DFT results

[r2SCAN+rVV10] HgLiRbBr4 (space group P21/m, monoclinic): energy above hull = 40 meV/atom, cohesive energy = 2.58 eV/atom, density = 4.78 g/cm³, formation energy with spin-orbit coupling = -1.279 eV/atom
[r2SCAN+U] VSnCa2O6 (space group P21/c, monoclinic): energy above hull = 28 meV/atom, density = 4.95 g/cm³, formation energy with spin-orbit coupling = -2.737 eV/atom
[r2SCAN+U] MnHg2F8 (space group C2/m, monoclinic): energy above hull = 6 meV/atom, density = 6.87 g/cm³, formation energy with spin-orbit coupling = -2.031 eV/atom
[r2SCAN+rVV10] C32H26O6 (space group P-1): energy above hull = 215 meV/atom, cohesive energy = 5.23 eV/atom, density = 1.48 g/cm³
[r2SCAN+rVV10] K3Sr2US6 (space group C2/m): energy above hull = 0.0 meV/atom, cohesive energy = 4.54 eV/atom, density = 3.61 g/cm³, formation energy with spin-orbit coupling = -1.957 eV/atom
[r2SCAN+rVV10] rhombohedral C60 polymer (C) (space group R-3m, rhombohedral): energy above hull = 436 meV/atom, cohesive energy = 7.27 eV/atom, density = 2.02 g/cm³ [observed: C (diamond, Fd-3m): cohesive energy 7.41 eV per atom; C (phase not stated): density 2.25 g/cm³ (black form)]
[r2SCAN+U] NaNiCo2F8 (space group Cmmm): energy above hull = 28 meV/atom, density = 4.16 g/cm³
[r²SCAN] Cu3PdLa3 (space group Imm2, orthorhombic): energy above hull = 41 meV/atom, cohesive energy = 4.27 eV/atom, density = 7.09 g/cm³
[r2SCAN+rVV10] SrRaSiS4 (space group P21/m, monoclinic): energy above hull = 0.0 meV/atom, cohesive energy = 4.83 eV/atom, density = 4.27 g/cm³, formation energy with spin-orbit coupling = -1.866 eV/atom
[r2SCAN+rVV10] UCuCsTe3 (space group Cmcm, orthorhombic): energy above hull = 0.0 meV/atom, cohesive energy = 4.04 eV/atom, density = 6.52 g/cm³, formation energy with spin-orbit coupling = -0.969 eV/atom
[r2SCAN+rVV10] Bi2InK3 (space group Ibam, orthorhombic): energy above hull = 8 meV/atom, cohesive energy = 2.23 eV/atom, density = 4.40 g/cm³, formation energy with spin-orbit coupling = -0.479 eV/atom
[r²SCAN] KGd2CuMo4O16 (space group C2/c): energy above hull = 0.0 meV/atom, cohesive energy = 5.84 eV/atom, density = 5.42 g/cm³
[r²SCAN] PbS2 (space group I4/mcm, tetragonal): energy above hull = 45 meV/atom, cohesive energy = 3.31 eV/atom, density = 6.30 g/cm³, formation energy with spin-orbit coupling = -0.318 eV/atom
[r²SCAN] Np3AcTl4O12 (space group Im-3m, cubic): energy above hull = 43 meV/atom, cohesive energy = 5.48 eV/atom, density = 9.55 g/cm³, formation energy with spin-orbit coupling = -2.521 eV/atom
[r2SCAN+rVV10] Cd3Na2Br8 (space group C2/m, monoclinic): energy above hull = 30 meV/atom, cohesive energy = 2.64 eV/atom, density = 4.53 g/cm³
[r2SCAN+rVV10] SrSb6S8I4 (space group P-1, triclinic): energy above hull = 4 meV/atom, cohesive energy = 3.18 eV/atom, density = 4.55 g/cm³, formation energy with spin-orbit coupling = -0.581 eV/atom
[r²SCAN] CuAcOS (space group P4/nmm, tetragonal): energy above hull = 0.0 meV/atom, cohesive energy = 5.54 eV/atom, density = 7.74 g/cm³, formation energy with spin-orbit coupling = -2.233 eV/atom
[r2SCAN+rVV10] C2H8I3N (space group Pccn, orthorhombic): energy above hull = 56 meV/atom, cohesive energy = 3.35 eV/atom, density = 3.21 g/cm³, formation energy with spin-orbit coupling = -0.254 eV/atom
[r²SCAN] CoPTe (space group Pca21, orthorhombic): energy above hull = 113 meV/atom, cohesive energy = 3.69 eV/atom, density = 7.21 g/cm³, formation energy with spin-orbit coupling = -0.224 eV/atom
[r2SCAN+rVV10] C15H10BF2N3O2 (space group P-1, triclinic): energy above hull = 343 meV/atom, cohesive energy = 5.34 eV/atom, density = 1.64 g/cm³
[r2SCAN+U+rVV10] K2TlCrBr6 (space group P21/c): energy above hull = 21 meV/atom, density = 4.26 g/cm³, formation energy with spin-orbit coupling = -1.348 eV/atom
[r2SCAN+rVV10] YLiI4 (space group P2/m, monoclinic): energy above hull = 10 meV/atom, cohesive energy = 3.49 eV/atom, density = 4.53 g/cm³, formation energy with spin-orbit coupling = -1.510 eV/atom
[r2SCAN+rVV10] ScBiRb2Te4 (space group P2/m, monoclinic): energy above hull = 7 meV/atom, cohesive energy = 3.40 eV/atom, density = 5.39 g/cm³, formation energy with spin-orbit coupling = -1.057 eV/atom
[r2SCAN+rVV10] TiCsSe3 (space group P-1, triclinic): energy above hull = 10 meV/atom, cohesive energy = 4.07 eV/atom, density = 4.51 g/cm³
[r²SCAN] Sr3V5S11 (space group C2/c): energy above hull = 34 meV/atom, cohesive energy = 4.79 eV/atom, density = 3.74 g/cm³
[r²SCAN] KHg2PdF8 (space group P-1): energy above hull = 59 meV/atom, cohesive energy = 2.88 eV/atom, density = 6.24 g/cm³, formation energy with spin-orbit coupling = -1.795 eV/atom
[r2SCAN+U+rVV10] MnBrCl2 (space group C2/m): energy above hull = 99 meV/atom, density = 3.42 g/cm³
[r²SCAN] Na2PrHoS4 (space group P2/m) (remark: 4f levels left out): energy above hull = 11 meV/atom, density = 4.21 g/cm³
[r2SCAN+rVV10] AcPbLiTe3 (space group P21/m, monoclinic): energy above hull = 48 meV/atom, cohesive energy = 3.89 eV/atom, density = 6.72 g/cm³, formation energy with spin-orbit coupling = -1.171 eV/atom
[r2SCAN+U] TaMnSr2O6 (space group P21/c, monoclinic): energy above hull = 0.0 meV/atom, density = 6.71 g/cm³, formation energy with spin-orbit coupling = -3.092 eV/atom
[r2SCAN+U] Co2FeO4 (space group Imma): energy above hull = 29 meV/atom, density = 5.57 g/cm³
[r2SCAN+U] Li4CoFe3(PO4)4 (space group Pm): energy above hull = 1 meV/atom, density = 3.64 g/cm³